First-principles data

PBEsol gives GaN: GaN with 2 N added, in charge state +1, structure 8ef8e0 a relative energy (starting structure = 0) of -0.77 eV. DFT-PBEsol gives AuAg2In [P3m1] a density of states within about 0.2 eV of the Fermi energy of 0.211 states/eV per atom, a Voigt–Reuss–Hill shear modulus of 25.49 GPa, a modulus of elasticity (Hill average) of 70.82 GPa, a C11 of 133.8 GPa, a C12 of 93.81 GPa and a C13 of 87.38 GPa. DFT-PBEsol gives LiBaAuSb2 [P4/nmm] a phonon-limited electrical resistivity at room temperature in the lowest-resistivity direction of 28.89 μΩ-cm, a resistivity anisotropy ρ_max/ρ_min of 5.57, a phonon contribution to the electrical resistivity at 77 K (Ziman formula) of 8.37 μΩ-cm, a temperature coefficient of the phonon-limited resistivity at room temperature of 0.35 % per K, a Drude transport lifetime τ_tr at room temperature of 9.5 fs and a plasma frequency (PBEsol) of 3.61 eV. DD-r2SCANH with spin-orbit coupling predicts that rhombohedral Cu₃SbS₃ [R-3, no. 148] has a theoretical bandgap energy of 1.21 eV. In the lab, Cu3SbS3 (I-43m) shows a band gap of 1.0 eV (approximate). r2SCAN+rVV10 gives AlGe2HTe [P3m1] an electron effective mass m* of 0.09 m₀. r2SCAN+U predicts that rhombohedral FeLiO₂ [R-3m, no. 166] has a formation energy per atom of -1.72 eV per atom. As measured, FeLiO2 (cubic, Fm-3m) has a formation enthalpy of -769 kJ/mol (298 K). hybrid DFT (HSE06) predicts that trigonal TlRb₂I₃ [P-3m1, no. 164] has a theoretical minimum vertical gap between the valence and conduction bands of 4.03 eV. DFT (r2SCAN) predicts that cubic AuCo₃N [Pm-3m, no. 221] has a volume per atom of 11.2 Å^3/atom. r2SCAN+rVV10 gives tetragonal BiBa₂NaO [P4/mmm, no. 123] a formation energy per atom of -1.70 eV per atom. DFT (r2SCAN) predicts that orthorhombic PtLaH₃ [Cmcm, no. 63] has a volume per atom of 12.0 Å^3/atom. GFN1-xTB (tight binding) predicts that tetragonal GeSi₅N₈ [I-4, no. 82] (+3% (100) biaxial strain) has a volume per atom of 10.9 Å^3/atom. r2SCAN+U predicts that rhombohedral CrBeF₆ [R-3, no. 148] has a theoretical minimum vertical gap between the valence and conduction bands of 1.12 eV. r2SCAN+rVV10 gives Ag9Te [P3] (no spin) a ρ_calc of 9.49 g/cm3, an E_coh per atom of 3.09 eV per atom and a D(E_F) of 0.239 per eV per atom. DFT (r2SCAN) predicts that TaCo3 [P63/mmc] has a ρ_calc of 12.46 g/cm3, a decomposition energy ΔE_d (compound minus competing phases) of 25 meV per atom and a D(E_F) of 0.60 per eV per atom. In experiments on TaCo3 (α, Cu3Au type, Pm-3m), the density is 12.25 g/cm³ (X-ray density, metastable phase, X-ray diffraction). DFT (r2SCAN) gives filled skutterudite Os₄BaAs₁₂ a volume per atom of 18.8 Å^3/atom. DFT (r2SCAN) predicts that RbIn4 [I4/mmm] has a bulk resistivity at room temperature of 23.0 μΩ-cm. PBE force theorem predicts that monoclinic Rh₉Co [C2/m, no. 12] (transition: Néel) has a θ_CW (magnetic force theorem) of -66 K, a magnon bandwidth from the magnetic force theorem of 63 meV and a magnon speed v_m (force theorem) of 20.4 km s⁻¹. DFT-PBEsol predicts that the (110) orthorhombic TiGeSi surface [Fdd2, no. 43] (4.2 Å thick film) has a mean NN distance of 2.527 angstrom, a slab thickness d between the centres of the outermost atoms of 3.076 angstrom and a minimum atomic pair distance r_min of 2.510 angstrom. DFT-PBEsol predicts that NbN [P-62m] has a ρ_calc of 7.892 g/cm3, a mean NN distance of 2.075 angstrom, an a-axis lattice constant of 5.193 angstrom, a lattice parameter c of 2.889 angstrom and an avg. 1NN shell distance (Nb site) of 2.132 angstrom. Measurements on NbN (NaCl type, Fm-3m) find a density of 8.4 g/cm³. hybrid DFT (HSE06) predicts that orthorhombic Ca₅Sb₃H [Pnma, no. 62] has a magnetic moment of 0.00 Bohr magnetons per atom. DFT (r2SCAN) gives NbRuAs [P-62m] a maximum magnetic moment on an individual atom of 0.22 μ_B, a μ_0M_s of 0.11 T, a magnitude of the spin polarisation of the Fermi-level density of states of 48 % and a magnetic energy difference ΔE = E_other − E_FM (lowest-energy other order) of 6 meV per magnetic atom. hybrid DFT (HSE06) gives BiF5 [C2221] a theoretical bandgap energy of 4.07 eV. DFT (r2SCAN) gives rhombohedral GaInTe₂ [R3m, no. 160] a formation energy per atom of -0.29 eV per atom. DFT (r2SCAN) gives monoclinic HfK₂F₆ [C2/c, no. 15] a ρ_calc of 4.80 g/cm3, a decomposition energy ΔE_d (compound minus competing phases) of -12 meV per atom and an E_coh per atom of 5.19 eV per atom. In the lab, HfK2F6 (C2/c) shows a density of 4.76 g/cm³. DFT (r2SCAN) predicts that monoclinic Hg₇S₂Te₅ [Cm, no. 8] has a theoretical bandgap energy of 0.00 eV. DFT (r2SCAN) predicts that rhombohedral LuCsO₂ [R-3m, no. 166] has a ρ_calc of 7.98 g/cm3, a decomposition energy ΔE_d (compound minus competing phases) of 9 meV per atom and an E_coh per atom of 5.53 eV per atom. Experimentally, LuCsO2 (phase not stated) has a density of 7.8 g/cm³. DFT (r2SCAN) predicts that orthorhombic PtSbS [Pca2₁, no. 29] has a flat-surface solar absorptance of 54 % and a luminous transmittance in daylight (200 nm film) of 0.0 %. rev-vdW-DF2 gives MgTe2 [P-421m] a theoretical smallest direct bandgap minus fundamental bandgap of an isolated layer of 0.44 eV, an IP of the freestanding monolayer of 5.61 eV, a work function difference ΔΦ between the two faces of a free-standing layer of 0.00 eV, a theoretical band gap increase from bulk to freestanding monolayer of 0.32 eV and a net sheet magnetisation of a free-standing layer of 0 μB per nm². r2SCAN with the coupling to phonons predicts that BaRu2P2 [I4/mmm] has a r2SCAN Sommerfeld coefficient of 4.79 mJ/(mol K²). PET-MAD-S 1.6 (machine-learned potential) predicts that tetragonal GaAgRuTi [I-4m2, no. 119] has a volume per atom of 15.1 Å^3/atom. r2SCAN+rVV10 predicts that rhombohedral ScCo₂CuO₆ [R3, no. 146] has a formation energy per atom of -1.80 eV per atom. r2SCAN+rVV10 gives trigonal Ac₂O₂Te [P-3m1, no. 164] a magnetic moment of 0.00 Bohr magnetons per atom.